Computed values

[r2SCAN] Cs3Re4O4(PO4)3 (P-43m): energy above the convex hull = 49 meV atom⁻¹, cohesive energy = 5.41 eV per atom, crystal density = 5.44 g/cm3, SOC-corrected formation energy = -2.019 eV per atom
[r2SCAN+rVV10] C12H10Br2CdN4S2 (C2/c): energy above the convex hull = 236 meV atom⁻¹, cohesive energy = 4.78 eV per atom, crystal density = 2.39 g/cm3
[r2SCAN+U] RbNa2UBr6 (R3): energy above the convex hull = 34 meV atom⁻¹, crystal density = 3.99 g/cm3
[r2SCAN+U] PbCuAs2O7 (P2_1/c): energy above the convex hull = 0.0 meV atom⁻¹, crystal density = 5.77 g/cm3, SOC-corrected formation energy = -1.354 eV per atom